Simulation summary

With r²SCAN, we obtain for orthorhombic Nb₂Fe in Pmmm, no. 47 a magnetic moment of 1.15 μB per formula unit. With LDA (VWN), we obtain for trigonal Ru₄Co in P3̄m1, no. 164 (remark: another spin order may be lower) a net magnetic moment of 1.37 μB/formula unit.